Simulation summary

crystal & space group & system & theory & volume [Å³/atom] \\
\hline
Ti$_{8}$CoPd$_{3}$ & P4/mmm, tetragonal & (110) biaxial strain, ε = +1% & GGA-PBEsol & 15.3 \\
SrLaTiMoO6 & Pc & - & r2SCAN+U & 12.7 \\
GaIn$_{4}$As$_{3}$P$_{2}$ & R3m, rhombohedral & under 3 GPa & SG4 & 24.8 \\
Ru$_{4}$Si$_{3}$Ge & R3, rhombohedral & uniaxial [1$\bar{1}$00] strain of -2.4% & MACE-MPA-0 (machine-learned potential) & 13.4 \\
Li2AlCoO4 & P2/m & - & r²SCAN & 8.0 \\
Y$_{2}$CuHfO$_{6}$ & Pbcn, orthorhombic & - & r²SCAN & 12.2 \\
TaCrIr$_{2}$ & P4/mmm, tetragonal & - & r²SCAN & 14.8 \\
FeCuC & P$\bar{1}$, triclinic & - & r²SCAN & 11.1 \\
TlPbSnBr5 & C2/c & - & r2SCAN+rVV10 & 36.9 \\
Ba3Pd7Ge4 & C2/m & - & r²SCAN & 22.0 \\
Pb$_{2}$(CN$_{2}$)Br$_{2}$ & C2/m, monoclinic & - & r2SCAN+rVV10 & 22.8 \\
Hf$_{2}$VAu & P4/mmm, tetragonal & - & SevenNet-0 (machine-learned potential) & 18.8 \\